Calculated properties

## monoclinic NbGeSiO6 [No. 3]
MACE-MPA-0 (machine-learned potential) results
remark: doubtful: it relaxed to a cell whose proportions differ from the given one's by over 8%
volume of the conventional unit cell (9 atoms): 160.2 Å³

## orthorhombic Ca2SnO4 [No. 55]
PET-MAD-S 1.6+D3(BJ) (machine-learned potential) results
cell volume: 180.2 Å³
number of formula units Z: 2

## HfZrO4 [No. 166]
PBE results
conventional cell volume (hexagonal axes): 198.8 Å³
number of atoms in the cell: 18
volume per atom: 11.05 Å³

## K4UO5 [I4/m]
HSE06 results
unit cell volume: 374.4 Å³
number of formula units Z: 2

## monoclinic ZrNF [No. 11]
r2SCAN results
unit cell volume (Z = 2): 76.62 Å³

## rhombohedral Mg3Al2O6 [No. 160]
r2SCAN results
volume of the conventional unit cell (hexagonal axes, 33 atoms): 344.1 Å³

## orthorhombic Hf6TeSe3 [No. 38]
SCAN+rVV10 results
volume of the unit cell: 440.1 Å³
number of formula units Z: 2

## rhombohedral NaAsSe2 [No. 166]
LDA results
volume of the conventional unit cell (hexagonal axes, 12 atoms): 262.9 Å³

## β-MgMoO4
HSE06 results
cell volume V: 645.6 Å³
number of atoms in the cell: 48
volume per atom: 13.45 Å³

## cubic Fe [No. 225]
rSCAN results
unit cell volume (4 atoms): 39.60 Å³
volume per atom: 9.900 Å³

## orthorhombic Cs2Li3VO4 [No. 72]
PBE+U results
cell volume (40 atoms): 634.4 Å³

## tetradymite-type Sb2SeTe2
SevenNet-l3i5+D3(BJ) (machine-learned potential) results
cell volume (hexagonal axes): 444.0 Å³
number of atoms in the cell: 15
volume per atom: 29.60 Å³